Computed values

Within r2SCAN+rVV10, the cesium indium chloride Cs3In2Cl9 (No. 167) (at 300 K) is found to have an a-axis lattice thermal conductivity of a single 100 nm grain of 0.46 W/m-K, a grain-interior phonon thermal conductivity parallel to b at 100 nm grain size of 0.46 W/m-K and a grain-interior phonon thermal conductivity parallel to c at 100 nm grain size of 0.43 W/m-K.
the hafnium niobium oxide Hf3NbO (No. 221) was studied in DFT (r2SCAN), where its ε2^inter(0.5 eV) equals 29, its ε2^inter(0.75 eV) equals 35, its ε2^inter(1 eV) equals 38, its ε2^inter(1.25 eV) equals 39, its ε2^inter(1.5 eV) equals 33 and its ε2^inter(2 eV) equals 20.